Simulation summary

crystal  symmetry  theory  result
Y3La5O12  I212121  r²SCAN  electron Fröhlich coupling constant 2.23; polaronic binding energy of a conduction electron 154 meV; electron-polaron mass m_pol 1.0 m0; hole Fröhlich coupling constant 3.75; binding energy E_pol of a hole polaron 264 meV; effective mass of the hole polaron 4.4 m0
AuPS2  Pm  r2SCAN+rVV10 and r2SCAN  electron Fröhlich coupling constant 0.256; polaronic binding energy of a conduction electron 11 meV; electron-polaron mass m_pol 0.37 m0; hole Fröhlich coupling constant 0.423; binding energy E_pol of a hole polaron 19 meV; effective mass of the hole polaron 1.0 m0
BaGa4O7  P63/m  r²SCAN  electron Fröhlich coupling constant 1.65; polaronic binding energy of a conduction electron 104 meV; electron-polaron mass m_pol 0.43 m0; mean polar LO phonon energy 62 meV
Sn2Ag3Si3P6  I-43m  r²SCAN  electron Fröhlich coupling constant 0.098; polaronic binding energy of a conduction electron 2.0 meV; electron-polaron mass m_pol 0.27 m0; hole Fröhlich coupling constant 0.178; binding energy E_pol of a hole polaron 3.6 meV; effective mass of the hole polaron 0.69 m0
Mg2CaS3  P-3m1  r²SCAN  electron Fröhlich coupling constant 1.67; polaronic binding energy of a conduction electron 81 meV; electron-polaron mass m_pol 0.71 m0; hole Fröhlich coupling constant 2.01; binding energy E_pol of a hole polaron 98 meV; effective mass of the hole polaron 1.1 m0
LiErO2  P21/c  r²SCAN  electron Fröhlich coupling constant 2.01; polaronic binding energy of a conduction electron 146 meV; electron-polaron mass m_pol 0.68 m0; hole Fröhlich coupling constant 4.45; binding energy E_pol of a hole polaron 329 meV; mean polar LO phonon energy 70 meV
Na3InCl6  P-31c  r2SCAN+rVV10 and r2SCAN  electron Fröhlich coupling constant 3.71; polaronic binding energy of a conduction electron 114 meV; electron-polaron mass m_pol 1.7 m0; mean polar LO phonon energy 29 meV
Ho3NdS6  P21/m  r²SCAN  electron Fröhlich coupling constant 1.55; polaronic binding energy of a conduction electron 59 meV; electron-polaron mass m_pol 0.97 m0; hole Fröhlich coupling constant 1.65; binding energy E_pol of a hole polaron 63 meV; effective mass of the hole polaron 1.0 m0